First-principles data

r2SCAN with HSE06 band edges gives Sn vacancy in SnGeO4 in Cmmm (in the growth that favours it most) a formation energy (charge -4, Fermi level at VBM) of 15.83 eV.
r2SCAN+rVV10 with HSE06 band edges gives chromium at the arsenic position (CrAs) in As2O6S in #18 (defect formation energy minimized over growth conditions) a formation energy (charge +1, Fermi level at VBM) of 1.27 eV, a formation energy (charge 0, Fermi level at VBM) of 2.24 eV, a formation energy (charge -1, Fermi level at VBM) of 5.74 eV and a formation energy (charge -2, Fermi level at VBM) of 10.62 eV.
r2SCAN+rVV10 with HSE06 band edges gives an arsenic-on-selenium antisite (AsSe) in AsCsSe2 in #61 (Wyckoff 8c, x = 0.02, y = 0.63, z = 0.72, in the chemical potential limit that most favors the defect) a formation energy (charge +1, Fermi level at VBM) of 0.68 eV, a formation energy (charge 0, Fermi level at VBM) of 0.78 eV and a formation energy (charge -1, Fermi level at VBM) of 1.79 eV.
r2SCAN with HSE06 band edges predicts that lithium at the calcium position (LiCa) in Ca3HfN6Zr2 in #12 (2a (0, 0, 0), allowed μ_i giving the lowest defect ΔH_f) has a formation energy (charge 0, Fermi level at VBM) of 1.76 eV and a formation energy (charge -1, Fermi level at VBM) of 1.76 eV.
r2SCAN with HSE06 band edges predicts that chlorine at the oxygen position (ClO) in Al2MgO4 spinel (defect formation energy minimized over growth conditions) (remark: further charges may be stable) has a formation energy (charge +1, Fermi level at VBM) of -2.18 eV.
r2SCAN with HSE06 band edges gives the oxygen self-interstitial (O_i) in 2H-CuInO2 in #194 (defect formation energy minimized over growth conditions) a formation energy (charge +1, Fermi level at VBM) of 0.24 eV, a formation energy (charge 0, Fermi level at VBM) of 0.83 eV and a formation energy (charge -1, Fermi level at VBM) of 2.72 eV.
r2SCAN with HSE06 band edges gives an oxygen monovacancy (VO) in high-temperature BaO3Si (4a (0.24, 0.08, 0.9), allowed μ_i giving the lowest defect ΔH_f) (remark: further charges may be stable) a formation energy (charge +2, Fermi level at VBM) of -6.04 eV, a formation energy (charge +1, Fermi level at VBM) of -2.00 eV, a formation energy (charge 0, Fermi level at VBM) of 1.15 eV, a formation energy (charge -1, Fermi level at VBM) of 7.24 eV and a formation energy (charge -2, Fermi level at VBM) of 13.98 eV.
r2SCAN with HSE06 band edges predicts that fluorine at the oxygen position (FO) in GaGeO3 in #162 (defect formation energy minimized over growth conditions) has a formation energy (charge +1, Fermi level at VBM) of -1.51 eV and a formation energy (charge -1, Fermi level at VBM) of 5.09 eV.
r2SCAN with HSE06 band edges gives praseodymium at the zinc position (PrZn) in As4BeSi2Zn in #82 (defect formation energy minimized over growth conditions) a formation energy (charge +1, Fermi level at VBM) of 2.54 eV, a formation energy (charge -1, Fermi level at VBM) of 5.46 eV, a formation energy (charge -2, Fermi level at VBM) of 7.65 eV and a formation energy (charge -3, Fermi level at VBM) of 9.73 eV.
r2SCAN with HSE06 band edges predicts that Cu on Be's site in RbBe2P3O10 in C2/c (in the growth that favours it most) has a formation energy (charge +1, Fermi level at VBM) of -0.34 eV, a formation energy (charge 0, Fermi level at VBM) of 0.74 eV and a formation energy (charge -1, Fermi level at VBM) of 5.07 eV.
r2SCAN+rVV10 with HSE06 band edges predicts that nitrogen at the selenium position (NSe) in CuPSe5Ti in #2 (2i site at (0.06, 0.23, 0.53), under the growth conditions most favorable for the defect) (remark: further charges may be stable) has a formation energy (charge -1, Fermi level at VBM) of 2.15 eV.
r2SCAN+rVV10 with HSE06 band edges predicts that selenium at the phosphorus position (SeP) in PSrTe3 in #14 (defect formation energy minimized over growth conditions) (remark: further charges may be stable) has a formation energy (charge +1, Fermi level at VBM) of 0.92 eV, a formation energy (charge 0, Fermi level at VBM) of 2.09 eV, a formation energy (charge -1, Fermi level at VBM) of 3.13 eV, a formation energy (charge -2, Fermi level at VBM) of 4.93 eV and a formation energy (charge -3, Fermi level at VBM) of 6.63 eV.
r2SCAN with HSE06 band edges predicts that antimony at the tellurium position (SbTe) in Ba3O9Te2 in #194 (defect formation energy minimized over growth conditions) has a formation energy (charge +1, Fermi level at VBM) of 1.90 eV, a formation energy (charge 0, Fermi level at VBM) of 1.81 eV and a formation energy (charge -1, Fermi level at VBM) of 3.13 eV.
r2SCAN+rVV10 with HSE06 band edges predicts that interstitial Fe in galena (PbS) in Fm-3m (in the growth that favours it most) (remark: further charges may be stable) has a formation energy (charge +3, Fermi level at VBM) of 0.55 eV, a formation energy (charge +2, Fermi level at VBM) of 0.69 eV and a formation energy (charge +1, Fermi level at VBM) of 1.40 eV.
r2SCAN with HSE06 band edges gives a silicon-on-copper antisite (SiCu) in CuLa3S7Si in #173 (defect formation energy minimized over growth conditions) (remark: further charges may be stable) a formation energy (charge +3, Fermi level at VBM) of -2.76 eV, a formation energy (charge +2, Fermi level at VBM) of -1.80 eV, a formation energy (charge +1, Fermi level at VBM) of -0.20 eV and a formation energy (charge -1, Fermi level at VBM) of 4.70 eV.
r2SCAN with HSE06 band edges predicts that C on N's site in Sr5Mo2N7 in P-1 (site 2i at 0.03 0.55 0.82, in the growth that favours it most) has a formation energy (charge 0, Fermi level at VBM) of 0.94 eV and a formation energy (charge -1, Fermi level at VBM) of 1.99 eV.
r2SCAN with HSE06 band edges gives fluorine at the oxygen position (FO) in Ag25Bi3O18 in #147 (6g site at fractional coordinates 0.16, 0.46, 0.06, in equilibrium with the competing phases the host would decompose into) (remark: further charges may be stable) a formation energy (charge +1, Fermi level at VBM) of -0.28 eV.
r2SCAN with HSE06 band edges gives As on Si's site in 10H-SiC in P3m1 (site 1c at 2/3 1/3 0.7, in the growth that favours it most) a formation energy (charge +1, Fermi level at VBM) of 0.12 eV and a formation energy (charge 0, Fermi level at VBM) of 2.95 eV.
r2SCAN with HSE06 band edges gives vanadium at the silicon position in defect zinc-blende P4Si3 (defect formation energy minimized over growth conditions) a formation energy (charge +1, Fermi level at VBM) of 2.01 eV, a formation energy (charge 0, Fermi level at VBM) of 1.75 eV and a formation energy (charge -1, Fermi level at VBM) of 2.79 eV.
r2SCAN with HSE06 band edges predicts that a barium monovacancy (VBa) in perovskite BaO3Sn (defect formation energy minimized over growth conditions) has a formation energy (charge +2, Fermi level at VBM) of 4.42 eV, a formation energy (charge -1, Fermi level at VBM) of 5.31 eV and a formation energy (charge -2, Fermi level at VBM) of 6.08 eV.
r2SCAN with HSE06 band edges gives indium at the silicon position (InSi) in AgBa2Si3 in #70 (Wyck. 32h, x/a = 0.11, y/b = 0.3, z/c = 0.88, allowed chemical potentials that minimize the defect's E_f) a formation energy (charge 0, Fermi level at VBM) of 0.89 eV and a formation energy (charge -1, Fermi level at VBM) of 0.94 eV.
r2SCAN+rVV10 with HSE06 band edges predicts that interstitial Ge in In2GeSe in I-42d (in the growth that favours it most) (remark: further charges may be stable) has a formation energy (charge +4, Fermi level at VBM) of 2.02 eV, a formation energy (charge +2, Fermi level at VBM) of 1.04 eV, a formation energy (charge +1, Fermi level at VBM) of 1.51 eV and a formation energy (charge 0, Fermi level at VBM) of 2.00 eV.
r2SCAN with HSE06 band edges gives a strontium monovacancy (VSr) in Mg3N4SrTi in #88 (defect formation energy minimized over growth conditions) a formation energy (charge +3, Fermi level at VBM) of 3.96 eV and a formation energy (charge -2, Fermi level at VBM) of 6.03 eV.
r2SCAN with HSE06 band edges gives a tellurium monovacancy (VTe) in BaGeO6Te in #188 (defect formation energy minimized over growth conditions) a formation energy (charge +1, Fermi level at VBM) of 6.75 eV, a formation energy (charge -1, Fermi level at VBM) of 11.51 eV, a formation energy (charge -2, Fermi level at VBM) of 15.05 eV, a formation energy (charge -3, Fermi level at VBM) of 19.15 eV and a formation energy (charge -4, Fermi level at VBM) of 23.56 eV.